{"compound": "Cs8AgCu16V7Se32", "space_group": "P1", "method": "r2SCAN+rVV10", "remark": "the magnetic order is undecided", "total magnetic moment [μB per formula unit]": 2.04}
{"compound": "Fe2GeO5", "space_group": "P-1", "method": "r2SCANh", "net magnetic moment [μB/formula unit]": 0.00}
{"compound": "Co2ZnB", "space_group": "C2/m", "method": "r2SCAN meta-GGA", "magnetic moment [μB per formula unit]": 0.00}
{"compound": "Zr2MnNa2S6", "space_group": "C2/m", "method": "r2SCAN meta-GGA", "total spin moment [μB per formula unit]": 0.00}
{"compound": "Be4TeSe3", "space_group": "P3m1", "method": "r2SCAN+rVV10", "total magnetic moment [μB/formula unit]": 0.00}
{"compound": "VSeTe", "space_group": "P-6m2", "method": "DFT (PBE)", "remark": "another spin order may be lower", "total spin moment [μB/formula unit]": 0.86}
{"compound": "Sc4CoCu3", "space_group": "P4/mmm", "method": "DFT (PBEsol)", "remark": "doubtful", "magnetic moment [μB per formula unit]": 0.32}
{"compound": "InMnSi", "space_group": "Pmmm", "method": "HSE06 hybrid DFT", "total spin moment [μB/formula unit]": 0.00}
{"compound": "Ti2NiTe5", "space_group": "P-3m1", "method": "r2SCAN+rVV10", "total magnetic moment per formula unit [μB]": 0.00}
{"compound": "Ni7Co", "space_group": "R-3m", "method": "DFT-LDA", "remark": "another spin order may be lower", "magnetic moment [μB/formula unit]": 5.4}
{"compound": "RuZrB", "space_group": "P-62m", "method": "r2SCAN meta-GGA", "net moment [μB/formula unit]": 0.00}
{"compound": "CuRh2Ti", "space_group": "P4/mmm", "method": "r2SCAN meta-GGA", "net magnetic moment [μB/formula unit]": 0.00}
{"compound": "Mn3Se4", "space_group": "P63/m", "method": "DFT-LDA", "remark": "another spin order may be lower", "magnetic moment per formula unit [μB]": 8.11}
{"compound": "Al7GaLa24O48", "space_group": "Cm", "method": "HSE06 hybrid DFT", "total spin moment [μB per formula unit]": 0.00}
{"compound": "Mo2GaTlO8", "space_group": "P-3m1", "method": "r2SCAN meta-GGA", "magnetic moment [μB per formula unit]": 0.00}
{"compound": "CrCs2Ge3O9", "space_group": "P-1", "method": "PBE+U", "remark": "another spin order may be lower", "magnetic moment [μB per formula unit]": 2.00}
{"compound": "Ti3SnN", "space_group": "Pm-3m", "method": "r2SCAN meta-GGA", "magnetic moment [μB/formula unit]": 2.9}
{"compound": "Cu2NiSiO5", "space_group": "C2/m", "method": "r2SCAN meta-GGA", "net magnetic moment [μB per formula unit]": 0.00}
{"compound": "SnCrCs4Br12", "space_group": "R-3m", "method": "HSE06 hybrid DFT", "remark": "another spin order may be lower", "total spin moment [μB per formula unit]": 2.00}
{"compound": "Co2NiRuAl4", "space_group": "Pmm2", "method": "HISS", "remark": "another spin order may be lower", "magnetic moment [μB/formula unit]": 2.24}
{"compound": "LaTe2", "space_group": "Pnma", "method": "DFT (PBE)", "net moment [μB per formula unit]": 0.00}
{"compound": "ScTa2S6", "space_group": "C2/m", "method": "r2SCAN+rVV10", "net magnetic moment [μB per formula unit]": 0.00}
{"compound": "MnVB2", "space_group": "Amm2", "method": "DFT (PBEsol)", "net magnetic moment [μB per formula unit]": 1.33}
{"compound": "NbCsOF4", "space_group": "C2", "method": "rev-vdW-DF2", "magnetic moment [μB/formula unit]": 0.00}
{"compound": "ZrNa2F6", "space_group": "Fm-3m", "method": "HSE06 hybrid DFT", "magnetic moment [μB/formula unit]": 0.00}
{"compound": "Pb2FeTaO6", "space_group": "P4/mmm", "method": "r2SCAN+SOC", "remark": "not the ground state", "net magnetic moment [μB per formula unit]": 4.84}
{"compound": "HfZr3Fe6Al2", "space_group": "R3m", "method": "r2SCAN meta-GGA", "total magnetic moment [μB per formula unit]": 0.00}
{"compound": "IrCu2O4", "space_group": "P2_1", "method": "r2SCAN meta-GGA", "total spin moment per formula unit [μB]": 0.00}
{"compound": "PdK2Se2", "space_group": "Immm", "method": "r2SCAN meta-GGA", "total spin moment [μB/formula unit]": 0.00}
{"compound": "EuB2OF6", "space_group": "P-1", "method": "r2SCAN+rVV10", "remark": "the magnetic order is undecided", "net magnetic moment [μB/formula unit]": 7.0}
{"compound": "Al2Ir2Si", "space_group": "P-3m1", "method": "r2SCAN meta-GGA", "net magnetic moment [μB/formula unit]": 0.00}
{"compound": "Au3Rb2", "space_group": "Immm", "method": "DFT (PBE)", "total spin moment per formula unit [μB]": 0.00}